DFT results

Task: estimate the r2SCAN meta-GGA result for BaGa2(P2O7)2 in P-1.
Answer: calculated derivative of the smallest direct gap with respect to ln V -5.45 eV and inverse volume compressibility 63.0 GPa